| Compound | Space group | Theory | Superconducting transition temperature for μ* = 0.10 [K] | Superconducting transition temperature for μ* = 0.16 [K] |
|---|---|---|---|---|
| B1 LaS | - | r²SCAN | 0.75 | 0.12 |
| B2 AlIr | Pm-3m, No. 221 | r²SCAN | 0.00 | 0.00 |